First-principles data

compound & symmetry & case & functional & remark & ΔH$_f$ (E$_F$ = E$_{VBM}$ + E$_g$/2) [eV] \\
\hline
Rb$_3$GePSe$_7$ & P-1, triclinic & substitutional Sb on the Se site (Sb$_{\mathrm{Se}}$), site 2i at 0.04 0.93 0.69, in the growth that favours it most & r²SCAN+rVV10 with HSE06 band edges & - & 1.65 \\
Mg$_2$TeSe & Cm, monoclinic & substitutional N on the Se site (N$_{\mathrm{Se}}$), site 2a at 0.18 0 0.05, in the growth that favours it most & r²SCAN+rVV10 with HSE06 band edges & further charges may be stable & 1.16 \\